Q: What does r²SCAN give for Np1 O6 Pa1 V1 [P-31c]?
A: The net magnetization is 0.56 μB/atom.

Task: estimate the r2SCAN+rVV10 result for As1 I6 Li1 Tl2 [R3].
Answer: energy above the convex hull 54 meV per atom, crystal binding energy relative to isolated atoms 2.41 eV atom⁻¹, D_calc 5.72 g/cc and energy of formation including the spin-orbit interaction -0.552 eV atom⁻¹

Q: What does HSE06 with spin–orbit coupling give for chalcopyrite MgGeSb2?
A: The thermopower S (undoped, a direction, 600 K) is -204 μV K⁻¹, the thermopower S (undoped, a direction, 900 K) is -116 μV K⁻¹, the thermopower S (undoped, c direction, 600 K) is 21 μV K⁻¹ and the thermopower S (undoped, c direction, 900 K) is -14 μV K⁻¹.

Q: What does the study of a defect (r2SCAN, against HSE06's band edges, with one trapped carrier's self-interaction removed) give for a Cu-on-Zn substitution (Cu_Zn) in Cs2 Mg1 Te4 Zn2 [Ibam]?
A: The defect formation energy (DFE) with EF at the center of the band gap, under defect-favoring growth conditions is 0.06 eV.

Q: What does mBEEF give for Br1 P1 Pb1 Sr1 [R3m] (+1.5% uniaxial strain along [1-100], other dimensions held)?
A: The harmonic average of the effective mass of holes over crystal directions is 0.979 m_e.

Q: What does r²SCAN give for Cu3 Ni2 Pt3 [Immm]?
A: The first-neighbor distance r(Ni–Pt) is 2.53 Å, the first-neighbor distance r(Ni–Cu) is 2.55 Å and the first-neighbor distance r(Pt–Cu) is 2.62 Å.

Task: estimate the r²SCAN result for N4 Nb1 Sc1 Ti2 [P2/m].
Answer: daylight transmittance of a 10 nm film 67 %, hyperbolic spectral bandwidth Δ(ħω) 0.00 eV and mean ε2 over 800–2500 nm (interband only, no Drude term) 24

Q: What does HSE06 give for antisite O on the F sublattice (O_F) in CH10AlFN2O6P2 [Cmcm] (remark: further charges may be stable)?
A: The transition level ε(0/-) measured from the VBM is 2.71 eV and the transition level ε(0/-) measured down from the CBM is 4.63 eV.

Task: estimate the r2SCAN shifted to the HSE06 gap result for Ba2 H6 Li1 Tc1 [P-3m1].
Answer: refractive index for 589 nm light polarised normal to the c axis 2.57 and refractive index n in the crystallographic c direction at λ = 589 nm 2.31

Task: estimate the evGW0@r2SCAN result for In1 La1 S2 [R-3m] (+3% biaxial strain in the (0001) plane).
Answer: calculated lowest direct bandgap 2.715 eV

Q: What does r²SCAN give for NdPS [Pnma] (at 300 K)?
A: The 50% thermal conductivity accumulation frequency is 63 cm^-1 and the 90% thermal conductivity accumulation frequency is 140 cm^-1.

Task: estimate the r2SCAN with spin–orbit coupling result for electrons in Na2 O6 Sn1 Te1 [P2_1/c].
Answer: thermopower at 600 K for a doping level of 1e+18 cm⁻³ -492 μV K⁻¹, thermopower at 600 K for a doping level of 1e+19 cm⁻³ -296 μV K⁻¹ and thermopower at 600 K for a doping level of 1e+20 cm⁻³ -123 μV K⁻¹